First-principles data

Ca3CoC4 in #12 by mBEEF → formation energy -0.14 eV/atom
Mg3N6Te2 in #148, (10-11) surface by r2SCAN+rVV10 → E_surf 1.01 J m-2
monoclinic ZrO2, complex formed by a C-on-O substitution and a Sr-on-Zr substitution by r²SCAN → metastable (3+/2+) triple donor level above the valence band 1.31 eV, metastable (2+/+) double donor level above the valence band 2.52 eV, metastable (+/0) donor level above the valence band 2.47 eV, metastable (2-/3-) triple acceptor level above the valence band 3.12 eV, metastable (3-/4-) transition level above the valence band 3.09 eV
SrMgAu2Zn in #119 by r²SCAN → DOS(EF) (with SOC) 0.43 per eV per atom
CoAuSn4 in #123 by PET-OMat-S (machine-learned potential) → GH 18.41 GPa, E_VRH 50.67 GPa, elastic tensor component C11 93.67 GPa, elastic tensor component C12 63.98 GPa, elastic tensor component C13 48.95 GPa, elastic tensor component C33 102.7 GPa
AgIn4F12 in #139 by r²SCAN → number of 2p electrons per fluorine atom in filled states 5.5, centre of gravity of the occupied F 2p states with respect to the Fermi energy -6.86 eV
Li3BS3 in #62 by r²SCAN → elastic stiffness constant C44 16.8 GPa, elastic stiffness constant C55 11.9 GPa, elastic stiffness constant C66 8.2 GPa
La3ZnIn2 in #164, (11-20) surface, thickness t = 8.1 Å by HISS (remark: doubtful: it includes the strain energy of another functional's geometry) → E_surf 0.88 J m-2
Ag3InTiSe4 in #215 by r2SCAN and r2SCAN+rVV10 → highest longitudinal-optic (LO) polar mode frequency 313 cm^-1
ZnMnGa4S8 in P-4 by r²SCAN → mass density 3.63 g/cm3, formation energy with respect to competing phases 1 meV atom⁻¹, E_coh per atom 3.72 eV/atom
YSnF7 in P21/c, interstitial H by r2SCAN with HSE06 band edges → (+/-) transition level above the valence band 5.68 eV, (+/-) transition level below the conduction band 1.99 eV
Li4InOsO6 in C2, 189Os Mössbauer spectrum by r²SCAN → Os isomer shift relative to a ¹⁸⁹Ir source -0.21 mm/s
TiNiB3 in #63 by r2SCAN+DMFT at 600 K with a fixed double counting, paramagnetic → band gap of the paramagnetic state from DMFT 0.0 eV, DFT+DMFT mass enhancement factor 1.19, DMFT-calculated electronic heat capacity coefficient per f.u. 7.3 mJ/(mol K²), max. local √⟨m_z²⟩ (DMFT) 1.54 μ_B, largest long-lived local moment along one axis in paramagnetic DMFT 0.10 μ_B
Ga6N5Sb in #6, neutral N antisite on the Ga site (site 1 of 6), 24-atom supercell, referenced to the pure elements by r²SCAN → defect formation energy 1.89 eV
Sr2Ca4TeSe5 in #5, +2.25% [100]/[010] shear strain by PBEsol (remark: without LO-TO splitting) → highest phonon wavenumber at q = 0 (without LO–TO splitting) 227 cm^-1
TaMoO4 in I41md by r2SCAN+U → bulk modulus 225 GPa